compound & symmetry & case & theory & transition level above valence band (+3/+2) [eV] & transition level below conduction band (+3/+2) [eV] & transition level above valence band (+2/+1) [eV] & transition level below conduction band (+2/+1) [eV] & transition level above valence band (+1/-1) [eV] & transition level below conduction band (+1/-1) [eV] \\
\hline
cotunnite-type CaH2 & Pnma & interstitial Cu & r2SCAN with HSE06 band edges & 0.30 & 3.75 & 0.83 & 3.22 & 3.52 & 0.53 \\